crystal & space group & method & energy above the convex hull [meV atom⁻¹] & cohesive energy Ec [eV per atom] & N(EF) [per eV per atom] & Sommerfeld parameter γ from the bare DOS at EF [mJ/(mol K²)] & calculated density [g cm⁻³] \\
\hline
tetragonal Ag2CaSr & #123 & DFT (r2SCAN) & 62 & 2.64 & 0.78 & 7.36 & 5.22 \\